Calculated properties

Ag₃Mn(PO₄)₂ (space group #2) by HSE06 -> sizes of the largest moments within atomic spheres (Mn) 3.34 μB